Simulation summary

crystal  symmetry  case  theory  remark  magnetization M [μB per atom]  expt.
strontium tantalum molybdenum oxide Sr2TaMoO6  I4/m, tetragonal  -  r2SCAN+U  -  0.0  -
KVPS5  C2/m, monoclinic  -  r2SCAN+rVV10  -  0.1  -
magnesium vanadium technetium oxide Mg6V11TcO36  Cm, monoclinic  -  r²SCAN  the magnetic order is undecided  0.0  -
hcp cobalt  -  -  r²SCAN  -  1.8  saturation moment per atom 1.7 μB (0 K)
BaGdCuSeS2  Cmcm, orthorhombic  -  r2SCAN+rVV10  -  0.0  -
Sc2MoN  Pmm2  -  r²SCAN  -  0.0  -
Co3Al intermetallic  Fm-3m, cubic  (110) face, 5.9 Å thin film  WC  -  1.0  -
radium manganese uranium oxide Ra2MnUO6  Fm-3m, cubic  -  r2SCAN+U  -  0.5  -
SrHfP2  R-3m  -  r2SCAN+rVV10  -  0.0  -
rubidium hafnium sulfide Rb2HfS3  Pnma, orthorhombic  -  r2SCAN+rVV10  -  0.0  -
MoSe3 (molybdenum triselenide)  P2, monoclinic  -  r2SCAN+rVV10  -  0.0  -
sodium magnesium neptunium selenide Na2MgNpSe4  P2/m, monoclinic  -  r²SCAN  -  0.0  -
Ba6Si2OS  P2_1/c, monoclinic  -  r2SCAN+rVV10  -  0.0  -
MnWO4 (manganese tungstate)  C2/c, monoclinic  -  r2SCAN+U+rVV10  -  0.0  -
HfPd2Zn3  P4mm  -  r²SCAN  -  0.1  -
Ho6Mn23  Fm-3m  -  r²SCAN  4f moments left out  1.2  saturation moment per atom 1.91 μB
MnF3 (manganese(III) fluoride)  Pm-3m, cubic  -  r2SCAN+U  -  1.0  -
Ba2Fe4OS5  Pmc2_1, orthorhombic  -  r²SCAN  -  0.0  -
Fe3Co2 intermetallic  I4/mmm, tetragonal  -  r²SCAN  -  2.5  -
TaNiRhZn intermetallic  F-43m, cubic  -  r²SCAN  -  0.0  -
IrCoAl2 intermetallic  P4/mmm, tetragonal  +2% (001) biaxial strain  WC  -  0.1  -
ordered CuGaTe0.5Se1.5  C2, monoclinic  -  r²SCAN  -  0.0  -
BSb  F-43m  -  r2SCAN+rVV10  -  0.0  -
scandium chromium oxide ScCrO4  I4_1/amd, tetragonal  -  r²SCAN  -  0.2  -